| Crystal | Symmetry | System | Functional | Remark | Result |
|---|---|---|---|---|---|
| ScYRb₂Se₄ | P2/m | -1.2% [001] uniaxial strain | DD-r2SCANH | - | calculated band gap E_g 3.13 eV |
| Mo0.974Si0.026S2 | R3m | random alloy | r2SCAN+rVV10 | The semilocal gap was 0.09 eV narrower at other k-points than at the end members' valleys, so the gap is too wide by about that | average volume per atom 18.0 Å3/atom |
| CuPtRuHf | Pmmm | - | r2SCAN meta-GGA | - | ruthenium electric field gradient (V_zz) -7.11 ×10²¹ V/m²; EFG asymmetry (Ru) 0.60 |
| AlCuGeSe₄ | I-4 | mobile electrons | r2SCAN+SOC | - | 300 K Seebeck coefficient when doped to 1e+18 carriers per cubic centimeter -475 μV K⁻¹; 300 K Seebeck coefficient when doped to 1e+19 carriers per cubic centimeter -284 μV K⁻¹; 300 K Seebeck coefficient when doped to 1e+20 carriers per cubic centimeter -126 μV K⁻¹; 300 K Seebeck coefficient when doped to 1e+21 carriers per cubic centimeter -41 μV K⁻¹ |